Simulation summary

According to DFT-PBEsol, TiMnO3 in R3c (remark: not the ground state) has a net moment m per formula unit of 5.0 Bohr magnetons.
According to DFT-r2SCAN, Rb2FeO4 in Pnma has a net moment m per formula unit of 0.00 Bohr magnetons.